DFT results

When holes in trigonal AlF<sub>9</sub>Sc<sub>2</sub> [P-3m1] is calculated with HSE06 with spin–orbit coupling, the thermopower at 300 K for a doping level of 1e+18 cm⁻³ is 811 μV K⁻¹, the thermopower at 300 K for a doping level of 1e+19 cm⁻³ is 613 μV K⁻¹, the thermopower at 300 K for a doping level of 1e+20 cm⁻³ is 414 μV K⁻¹ and the thermopower at 300 K for a doping level of 1e+21 cm⁻³ is 216 μV K⁻¹.